{"compound": "C33H33Fe3MoO3P3", "space_group": "R3", "method": "r2SCAN+rVV10", "E above hull [meV atom⁻¹]": 258, "cohesive energy (E_coh) [eV per atom]": 4.94, "theoretical density [g/cc]": 1.86}
{"compound": "ScCo4Al8", "space_group": "I4/mmm", "method": "r2SCAN", "d ln M/d ln V": 4.79, "incompressibility K [GPa]": 137}